Calculated properties

Calculations on orthorhombic CsCuF5 (No. 71) with HISS yield a unit-cell volume (14 atoms) of 235.3 Å³. Calculations on 2H-VTe2 (No. 194) with r2SCAN+D3(BJ) yield a volume of the conventional unit cell (Z = 2) of 155.5 Å³ and a volume per atom of 25.91 Å³. With r2SCAN, we obtain for cubic BeCu3S4 (No. 215) a unit-cell volume (8 atoms) of 132.0 Å³. With PBEsol, we obtain for tetragonal Rb2LiZrOF5 (No. 107) a volume of the unit cell of 304.4 Å³ and a number of formula units Z of 2. Calculations on BaLuTe2H (P4/mmm) with PBEsol yield a cell volume V of 144.2 Å³ and a number of formula units Z of 1. Calculations on monoclinic Ca8Pt2Sb (No. 12) with r2SCAN yield a unit-cell volume (22 atoms) of 672.5 Å³. With MACE-MPA-0 (machine-learned potential), we obtain for hexagonal RuCu (No. 187) a cell volume of 26.38 Å³ and a number of atoms in the cell of 2. Calculations on monoclinic Hf2ZrS6 (No. 12) with PET-OMat-S+D3(BJ) (machine-learned potential) yield a cell volume of 388.9 Å³ and a number of formula units Z of 2. With GFN1-xTB (tight binding), we obtain for rhombohedral AgCuCl2 (No. 166) a volume of the conventional unit cell (hexagonal axes) of 226.8 Å³, a number of atoms in the cell of 12 and a volume per atom of 18.90 Å³. With r2SCAN, we obtain for tetragonal Hf2CuSb3 (No. 115) a volume of the conventional unit cell (6 atoms) of 130.3 Å³. Calculations on PbSnTe2 (P4/mmm) with r2SCAN yield a conventional cell volume (4 atoms) of 134.7 Å³ and a volume per atom of 33.68 Å³. Calculations on MgCdPb2O4 (P4mm) with LDA yield a conventional cell volume of 129.0 Å³ and a number of formula units Z of 1. With SevenNet-0 (machine-learned potential), we obtain for GdAlO3 (P3m1) a conventional cell volume (Z = 1) of 63.86 Å³ and a volume per atom of 12.77 Å³. Calculations on monoclinic InAlSe2S (No. 9) with r2SCAN+rVV10 yield a volume of the unit cell (Z = 4) of 501.2 Å³ and a volume per atom of 25.06 Å³. Calculations on trigonal HfSSe (No. 156) with LDA yield a cell volume V of 65.83 Å³, a number of formula units Z of 1 and a volume per atom of 21.94 Å³. With LDA, we obtain for tetragonal CsCo2Se2 (No. 139) a unit cell volume of 200.4 Å³ and a number of formula units Z of 2. Calculations on monoclinic Al3InN4 (No. 8) with PBEsol yield a unit cell volume of 186.1 Å³ and a number of atoms in the cell of 16. With SevenNet-0+D3(BJ) (machine-learned potential), we obtain for SrZnSbF (P4/nmm) a unit-cell volume (8 atoms) of 172.7 Å³ and a volume per atom of 21.58 Å³. Calculations on Rh6Sn3B2Bi2 (P-62m) with r2SCAN yield a unit cell volume (Z = 1) of 219.3 Å³ and a volume per atom of 16.87 Å³. Calculations on tetragonal Sr2VMoO6 (No. 123) with r2SCAN yield a unit-cell volume (Z = 4) of 481.2 Å³. With MACE-MPA-0 (machine-learned potential), we obtain for cubic MgScIrPb (No. 216) a volume of the unit cell (Z = 4) of 305.1 Å³. Calculations on orthorhombic Ag2TlAsS4 (No. 23) with MACE-MPA-0 (machine-learned potential) (remark: doubtful: it relaxed to a cell whose proportions differ from the given one's by over 8%) yield a unit cell volume (16 atoms) of 396.6 Å³. With LDA, we obtain for trigonal RhRu2Al3 (No. 164) a unit cell volume of 77.42 Å³ and a number of formula units Z of 1. Calculations on triclinic Sr2AgCuF8 (No. 2) with r2SCAN yield a unit cell volume of 181.2 Å³, a number of atoms in the cell of 12 and a volume per atom of 15.10 Å³. Calculations on orthorhombic RbLi2F3 (No. 71) with HSE06 yield a unit cell volume of 148.8 Å³, a number of formula units Z of 2 and a volume per atom of 12.40 Å³. With PBEsol, we obtain for orthorhombic Sn3PbSe2Te2 (No. 42) a conventional cell volume (Z = 4) of 953.1 Å³. With PET-OMat-S (machine-learned potential), we obtain for hcp Cd a volume of the conventional unit cell of 45.34 Å³ and a number of atoms in the cell of 2. With r2SCAN, we obtain for PaNiBN (P4/nmm) a volume of the conventional unit cell of 93.12 Å³ and a number of atoms in the cell of 8. With MACE-MPA-0 (machine-learned potential), we obtain for tetragonal RhCo2Sn (No. 123) a volume of the unit cell of 55.87 Å³ and a number of formula units Z of 1. Calculations on rhombohedral HfTaC2 (No. 166) with r2SCAN yield a unit cell volume (hexagonal axes) of 140.6 Å³ and a number of atoms in the cell of 12. With PBEsol, we obtain for LaRu2RhB2 (Cmmm) a volume of the conventional unit cell of 159.3 Å³ and a number of atoms in the cell of 12. With PBEsol+D3(BJ), we obtain for rock-salt NaBr (Fm-3m) a cell volume (Z = 4) of 196.4 Å³ and a volume per atom of 24.55 Å³.